Computed values

crystal  space group  case  method  remark  result
KNaS  Pnma  interstitial Na  r2SCAN with HSE06 band edges  -  (0/+1) level relative to the valence band maximum 3.54 eV; (0/+1) level's depth below the conduction band minimum 0.07 eV
bixbyite indium oxide  -  (Ti<sub>In</sub>–Zn<sub>In</sub>) defect complex  HSE06 hybrid DFT  -  (0/+1) level relative to the valence band maximum 0.58 eV; (0/+1) level's depth below the conduction band minimum 2.02 eV
baddeleyite-type hafnium oxide  -  C<sub>Hf</sub>  DD-RSH-CAM  -  (+3/+4) level relative to the valence band maximum 0.88 eV; (+3/+4) level's depth below the conduction band minimum 5.99 eV; (0/+1) level relative to the valence band maximum 1.62 eV; (0/+1) level's depth below the conduction band minimum 5.25 eV; (−2/0) level relative to the valence band maximum 5.08 eV; (−2/0) level's depth below the conduction band minimum 1.79 eV
monoclinic zirconia  -  (La<sub>Zr</sub>–N<sub>O</sub>) defect complex  PBE0  the host may rearrange around La_Zr–N_O(+6); La_Zr–N_O(+6) may not be converged; the host may rearrange around La_Zr–N_O(+5); La_Zr–N_O(+5) may not be converged  (+5/+6) level relative to the valence band maximum 0.61 eV
BaAl<sub>2</sub>(P<sub>2</sub>O<sub>7</sub>)<sub>2</sub>  P-1, triclinic  F<sub>O</sub>, site 2i at 0.23 0.64 0.98  HSE06 hybrid DFT  -  (−1/+1) level relative to the valence band maximum 4.15 eV; (−1/+1) level's depth below the conduction band minimum 3.33 eV
alumotantite (aluminum tantalate)  -  Al<sub>Ta</sub>  r2SCAN with HSE06 band edges  further charges may be stable  (−2/−1) level relative to the valence band maximum 1.76 eV; (−2/−1) level's depth below the conduction band minimum 3.19 eV
MgGeTeO<sub>6</sub>  P-31c, trigonal  Al<sub>Ge</sub>  DD-RSH-CAM  further charges may be stable  (−1/0) level relative to the valence band maximum 2.46 eV; (−1/0) level's depth below the conduction band minimum 4.12 eV
β-indium monoselenide  -  H<sub>i</sub>  HSE06 hybrid DFT  -  (−1/+1) level relative to the valence band maximum 0.93 eV; (−1/+1) level's depth below the conduction band minimum 0.28 eV
BaMo3O10  P21/c  N on O's site, site 4e at 0.37 0.12 0.11  r2SCAN with HSE06 band edges  -  (+2/+3) level relative to the valence band maximum 1.88 eV; (+2/+3) level's depth below the conduction band minimum 1.89 eV
Ca<sub>3</sub>Al<sub>2</sub>P<sub>4</sub>  C2/c, monoclinic  Li<sub>Ca</sub>, site 8f at 0.12 0.37 0.97  DD-RSH-CAM  -  (−1/0) level relative to the valence band maximum 0.02 eV; (−1/0) level's depth below the conduction band minimum 2.10 eV
strontium titanate  Imma, orthorhombic  O<sub>i</sub>  HSE06 hybrid DFT  further charges may be stable; By its imaginary polar vibration the perfect crystal would distort at 0 K, and these numbers are for the undistorted form  (−2/0) level relative to the valence band maximum 2.23 eV; (−2/0) level's depth below the conduction band minimum 1.16 eV
AgIn<sub>2</sub>PSe<sub>2</sub>  I-4m2, tetragonal  Sr<sub>Ag</sub>  HSE06 hybrid DFT  -  (0/+1) level relative to the valence band maximum 0.85 eV; (0/+1) level's depth below the conduction band minimum 0.01 eV
AgSnO(PO4)  C2/c  Sn vacancy  HSE06 hybrid DFT  -  (−3/−2) level relative to the valence band maximum 1.83 eV; (−3/−2) level's depth below the conduction band minimum 1.36 eV
SrGa2O4  P21/c  interstitial Ga  HSE06 hybrid DFT  -  (+1/+3) level relative to the valence band maximum 2.96 eV; (+1/+3) level's depth below the conduction band minimum 1.61 eV
palmierite-type barium orthovanadate  -  Va<sub>V</sub>  HSE06 hybrid DFT  further charges may be stable  (−5/−3) level relative to the valence band maximum 4.23 eV; (−5/−3) level's depth below the conduction band minimum 1.16 eV
sodium thiosulfate  P2<sub>1</sub>/c, monoclinic  H<sub>i</sub>  DD-RSH-CAM  -  (−1/+1) level relative to the valence band maximum 4.07 eV; (−1/+1) level's depth below the conduction band minimum 3.85 eV
cubic yttrium oxide  Ia-3, cubic  (Al<sub>Y</sub>–N<sub>O</sub>) defect complex  HSE06 hybrid DFT  -  (+3/+4) level relative to the valence band maximum 1.21 eV; (+3/+4) level's depth below the conduction band minimum 4.45 eV; (+2/+3) level relative to the valence band maximum 1.86 eV; (+2/+3) level's depth below the conduction band minimum 3.80 eV; (0/+2) level relative to the valence band maximum 2.30 eV; (0/+2) level's depth below the conduction band minimum 3.36 eV
brownmillerite-type dicalcium aluminate  -  Pr<sub>Ca</sub>  r2SCAN with HSE06 band edges  4f levels left out  (−2/−1) level relative to the valence band maximum 5.20 eV; (−2/−1) level's depth below the conduction band minimum 0.10 eV
Cs<sub>2</sub>CdSn<sub>3</sub>Se<sub>8</sub>  P2<sub>1</sub>2<sub>1</sub>2<sub>1</sub>, orthorhombic  Va<sub>Cs</sub>, site 4a at 0.25 0.88 0.05  r2SCAN+rVV10 with HSE06 band edges  further charges may be stable  (−1/0) level relative to the valence band maximum 0.49 eV; (−1/0) level's depth below the conduction band minimum 1.53 eV
K3NaTh2O6  C2/c  Na vacancy  r2SCAN with HSE06 band edges  further charges may be stable  (−1/0) level relative to the valence band maximum 1.10 eV; (−1/0) level's depth below the conduction band minimum 4.16 eV
anti-CdCl2-type cesium oxide  R-3m, rhombohedral  O<sub>i</sub>  r2SCAN+rVV10 with HSE06 band edges  further charges may be stable  (−1/0) level relative to the valence band maximum 1.67 eV; (−1/0) level's depth below the conduction band minimum 0.60 eV; (−2/−1) level relative to the valence band maximum 1.75 eV; (−2/−1) level's depth below the conduction band minimum 0.52 eV
ordered MgTe<sub>0.5</sub>Se<sub>0.5</sub>  P3m1, trigonal  Mn<sub>Mg</sub>, site 1b at 1/3 2/3 0.46  r2SCAN+rVV10 with HSE06 band edges  -  (0/+1) level relative to the valence band maximum 0.21 eV; (0/+1) level's depth below the conduction band minimum 2.45 eV